First-principles data

1. O10 Sr1 V4 (Cm, monoclinic): r2SCAN+U and HSE06 largest longitudinal e 1.98 C/m², largest longitudinal d 16.5 pC/N, largest shear d 22.6 pC/N, size of hydrostatic d 4.4 pC/N, largest longitudinal g 48.3 mV m/N, largest thickness coupling k2 6.6 %